DFT results

When Cd3S2Te (No. 156) is calculated with DFT-r2SCAN, the lowest optical phonon frequency at Γ (imaginary shown as negative) is 28.08 cm-1, the directionally averaged lattice thermal conductivity κL at 300 K is 4.601 W/m-K, the phonon thermal conductivity κph in the plane normal to c at 300 K is 4.792 W/m-K and the mean phonon thermal conductivity κph at 300 K, excluding phonon-isotope scattering is 4.684 W/m-K.